Task: estimate the r2SCAN meta-GGA result for Hf3InN5 (C2/m, monoclinic).
Answer: volume of the conventional unit cell 475.9 Å³, number of atoms in the cell 36 and volume per atom 13.22 Å³

Task: estimate the WC result for InYS2 (R-3m, rhombohedral).
Answer: volume of the conventional unit cell (hexagonal axes) 295.1 Å³ and number of formula units Z 3

Q: What does DFT (PBEsol) give for Pd4NaP2 (P42/mnm, tetragonal)?
A: The volume of the conventional unit cell (14 atoms) is 215.9 Å³ and the volume per atom is 15.42 Å³.

Task: estimate the DFT (PBEsol) result for Au2SrBa4O8 (I4/mmm, tetragonal).
Answer: volume of the conventional unit cell 502.4 Å³, number of atoms in the cell 30 and volume per atom 16.75 Å³

Task: estimate the GFN1-xTB (tight binding) result for Ga3InAl2As6 (P31m, trigonal).
Answer: volume of the conventional unit cell (Z = 1) 279.0 Å³

Q: What does r2SCAN meta-GGA give for Ba2Bi2S7 (Imma)?
A: The volume of the conventional unit cell is 1268 Å³ and the number of formula units Z is 4.

Task: estimate the r2SCAN meta-GGA result for AlSc3YN5 (Imm2, orthorhombic).
Answer: volume of the conventional unit cell 230.7 Å³, number of atoms in the cell 20 and volume per atom 11.54 Å³

Task: estimate the r2SCAN+D3(BJ) result for RbPtO6I (P312).
Answer: volume of the conventional unit cell 147.1 Å³ and number of formula units Z 1

Q: What does r2SCAN meta-GGA give for NdGaO3 (Pnma)?
A: The volume of the conventional unit cell (Z = 4) is 231.4 Å³ and the volume per atom is 11.57 Å³.

Task: estimate the mBEEF result for Ca2SrSb2 (P-3m1, trigonal).
Answer: volume of the conventional unit cell (Z = 1) 186.8 Å³

Q: What does r2SCANh give for cubic Laves phase Rh2Ho?
A: The volume of the conventional unit cell is 411.4 Å³ and the number of formula units Z is 8.

Q: What does HSEsol give for Pa3LiO8 (Pm-3m, cubic)?
A: The volume of the conventional unit cell is 145.7 Å³, the number of formula units Z is 1 and the volume per atom is 12.14 Å³.

Q: What does r2SCAN meta-GGA give for ordered In0.5Al0.5N (Pna21, orthorhombic)?
A: The volume of the conventional unit cell is 203.7 Å³, the number of atoms in the cell is 16 and the volume per atom is 12.73 Å³.

Q: What does DFT-LDA give for full-Heusler AlFe2V?
A: The volume of the conventional unit cell is 175.0 Å³, the number of atoms in the cell is 16 and the volume per atom is 10.94 Å³.

Q: What does RPBE give for FeCo (P21/m, monoclinic)?
A: The volume of the conventional unit cell (Z = 2) is 47.91 Å³ and the volume per atom is 11.98 Å³.

Q: What does r2SCAN meta-GGA give for Cr2MoNbN2 (P4mm, tetragonal)?
A: The volume of the conventional unit cell is 64.98 Å³ and the number of atoms in the cell is 6.

Task: estimate the r2SCAN+rVV10 result for Ge3As2Te6 (R-3m, rhombohedral).
Answer: volume of the conventional unit cell (hexagonal axes) 897.6 Å³ and number of atoms in the cell 33

Q: What does HISS give for W2Ta (Cmcm)?
A: The volume of the conventional unit cell (Z = 4) is 196.4 Å³.

Task: estimate the DFT (PBEsol) result for hedenbergite (FeCaSi2O6).
Answer: volume of the conventional unit cell 440.4 Å³ and number of formula units Z 4

Task: estimate the mBEEF result for Zr2Ge (I4/mcm, tetragonal).
Answer: volume of the conventional unit cell 236.0 Å³ and number of atoms in the cell 12

Q: What does DFT (PBEsol) give for H4FeO2Br2 (C2/m)?
A: The volume of the conventional unit cell is 243.6 Å³, the number of atoms in the cell is 18 and the volume per atom is 13.53 Å³.

Task: estimate the DFT (PBE) result for InAu2 (P63/mmc, hexagonal).
Answer: volume of the conventional unit cell 118.1 Å³ and number of formula units Z 2

Task: estimate the r2SCAN meta-GGA result for GdRb5O4 (I-4m2, tetragonal).
Answer: volume of the conventional unit cell (20 atoms) 549.4 Å³ and volume per atom 27.47 Å³

Q: What does r2SCAN meta-GGA give for GaIrCa4 (C2/c, monoclinic)?
A: The volume of the conventional unit cell is 679.9 Å³ and the number of atoms in the cell is 24.